Computed values

| formula | symmetry | method | remark | result |
|---|---|---|---|---|
| KBiF6 | R-3 | HSE06 | - | calculated smallest direct gap 5.484 eV; shear modulus (Hill average) 5.10 GPa; Young's modulus (Hill average) 13.40 GPa; elastic constant C11 22.66 GPa; elastic constant C12 11.96 GPa; elastic constant C13 5.69 GPa |
| monoclinic RbKNiBr<sub>4</sub> | No. 11 | r²SCAN+U+rVV10 | - | largest spin moment within a sphere 1.64 μB |
| amorphous Si<sub>0.52</sub>Y<sub>0.37</sub>Al<sub>0.11</sub>O<sub>1.76</sub> | - | r²SCAN+rVV10 | a learned potential made the glass; this method failed its lab check; its conductivities tend to be low | Allen-Feldman thermal conductivity at 300 K 0.751 W/(m K); thermal diffusivity at 300 K 0.363 mm²/s |
| orthorhombic Sr<sub>4</sub>SSe<sub>3</sub> | No. 65 | PBEsol | - | lowest optical phonon at the zone centre (negative if imaginary) 69.84 cm⁻¹ |